DFT (r2SCAN) gives Ba2HfSnO6 [Fm-3m] a formation enthalpy of -3.08 eV per atom.

r²SCAN+rVV10 gives CsBaAs [P4/nmm] a V/N of 44.3 Å³ per atom.

TPSS gives HfZrO4 [I41/a] (+3% biaxial strain in the (001) plane, other dimensions held) a CBM effective mass of 0.84 m0.

DFT (r2SCAN) predicts that SnPtSc [P-62m] has a formation enthalpy of -1.07 eV per atom.